formula & space group & case & method & remark & result \\
\hline
LuSc2InN & P4/mmm & - & AM05 & - & ΔH$_f$ -1.22 eV per atom \\
SrTlO3 & Pm-3m & on the lattice of BaTlO3 & DFT-PBEsol & - & electronic density of states near the Fermi level (within about 0.2 eV) 0.423 states/eV per atom; Hill-averaged shear modulus G$_H$ 41.91 GPa; modulus of elasticity (Hill average) 108.3 GPa; elastic tensor component C$_{11}$ 174.8 GPa; elastic tensor component C$_{12}$ 42.50 GPa; elastic tensor component C$_{44}$ 30.61 GPa \\
Ca2Rh3CuSb4 & P-4m2 & 121Sb Mössbauer spectrum & DFT (r2SCAN) & - & ⟨δ⟩ relative to InSb 1.62 mm/s \\
tetragonal La1 Rh1 Sc1 Si2 & I$\bar{4}$m2, no. 119 & - & PET-MAD-S 1.6 (machine-learned potential) & - & lowest zone-centre optic mode frequency (negative when imaginary) 93.13 1/cm \\
monoclinic Ge1 S1 Se1 & P2$_1$/c, no. 14 & - & r2SCAN+rVV10 & - & EFG tensor eigenvalue V$_{zz}$ for Ge 2.17 ×10²¹ V/m²; quadrupole asymmetry parameter for germanium 0.18; Ge quadrupolar coupling constant C$_Q$ (absolute value) 10.3 MHz; maximum germanium nuclear quadrupole resonance (NQR) frequency 1.71 MHz; EFG tensor eigenvalue V$_{zz}$ for Se -40.8 ×10²¹ V/m²; quadrupole asymmetry parameter for selenium 0.45 \\
triclinic N3 Sr2 W1 & P$\bar{1}$, no. 2 & - & HSE06 + SOC & - & intrinsic carrier density at 900 K 1.1e+16 per cm³ \\
scheelite-type calcium selenate & - & point defect Ca$_{\mathrm{i}}$, atomic chemical potentials pinned by the products of host decomposition & r2SCAN with HSE06 band edges & further charges may be stable & formation energy with the Fermi level at midgap 4.95 eV \\
NaHf2(AsO4)3 & R-3c & - & DFT (r2SCAN) & - & α$_e$ 2.61; electron polaron stabilization energy 174 meV; polaron-renormalized electron effective mass 0.94 m_e; valence-band Fröhlich constant 5.56; average energy of the polar longitudinal-optic modes 64 meV \\
monoclinic As4 Ga1 In3 Te4 Zn4 & Cm, no. 8 & - & r2SCAN+rVV10 & - & volume 27.4 A^3/atom \\
rhombohedral Co1 Fe4 Ga2 & R$\bar{3}$m, no. 166 & point defect Os$_{\mathrm{Fe}}$ (next to 3 Co, 7 Fe and 4 Ga), 1-in-16 replacement & N12 & doubtful & net spin magnetic moment per cell 34.76 μ_B \\
cubic Al1 Cu1 Ir1 Pd1 & F$\bar{4}$3m, no. 216 & uniaxial [110] strain of -1% & DFT (r2SCAN) & - & electronic density of states near the Fermi level (within about 0.2 eV) 0.353 states/eV per atom; average electron speed at the Fermi level 5.770 10⁵ m/s; strain energy 0.875 meV/atom; uniaxial normal stress (compression negative) -2.137 GPa \\
tetragonal Mn1 Pd4 Ti3 & P4/mmm, no. 123 & (110) facet, 10.9 Å slab & DFT-PBEsol & - & total magnetic moment per atom 0.08 μB per atom \\
PbIBr2 & C2/m & - & r2SCAN+rVV10 & - & occupied Br 4p band centre relative to the VBM -1.99 eV \\
3R-calcium disilicide & R$\bar{3}$m, no. 166 & holes & r2SCAN + SOC & The undoped crystal's own electrons and holes change the coefficient by 10 μV/K or more up to 10²⁰ per cm³ at 300 K, up to 10²¹ at 600 K and up to 10²¹ at 900 K, and the second set's often at heavier doping and lower temperature too. Those values, of which some even have their sign reversed, hang on the overlap, and on giving electrons and holes the same relaxation time. r2SCAN can close a real gap & Seebeck coefficient (1e+18 cm⁻³ doping, 300 K) -35 uV/K; Seebeck coefficient (1e+19 cm⁻³ doping, 300 K) -35 uV/K; Seebeck coefficient (1e+20 cm⁻³ doping, 300 K) -34 uV/K; Seebeck coefficient (1e+21 cm⁻³ doping, 300 K) 8 uV/K \\
Cu2NiSnO4 & P2/m & gap: own, wavelength: 248, period: 100, width: 30, height: 150 & r2SCAN, with independent particles & - & index of refraction of the film at 248 nm 1.67; k (film, λ = 248 nm) 1.20 \\
triclinic C$_{17}$H$_{12}$N$_2$O$_4$ & P$\bar{1}$, no. 2 & - & hybrid DFT (HSE06) & - & calculated energy band gap 2.76 eV \\